DFT results

At the GGA-PBEsol level, tetragonal Ba<sub>2</sub>TaSnO<sub>6</sub> (P4/mmm, tetragonal) (at 8 GPa) shows a frequency of the lowest Γ-point optical mode (negative values denote imaginary frequencies) of -67.86 cm⁻¹.
At the LDA level, orthorhombic AlB<sub>3</sub>P<sub>2</sub>Sb<sub>2</sub> (Cmm2, orthorhombic) shows a frequency of the lowest Γ-point optical mode (negative values denote imaginary frequencies) of 106.2 cm⁻¹.
At the r²SCAN level, rhombohedral CsLuSSe (R3m, rhombohedral) shows a frequency of the lowest Γ-point optical mode (negative values denote imaginary frequencies) of 49.83 cm⁻¹, a mean κ<sub>lat</sub> (T = 300 K) of 3.074 W/(m K), a lattice thermal conductivity perpendicular to the c axis at 300 K of 3.620 W/(m K), a lattice thermal conductivity κ<sub>L</sub> along c at 300 K of 1.981 W/(m K) and an average κ<sub>L</sub> at 300 K (isotopically pure) of 3.086 W/(m K).
According to r2SCAN+D3(BJ), rhombohedral VN<sub>2</sub>S<sub>6</sub> (R3, rhombohedral) (+2.25% biaxial strain in the (0001) plane) has a frequency of the lowest Γ-point optical mode (negative values denote imaginary frequencies) of 123.6 cm⁻¹.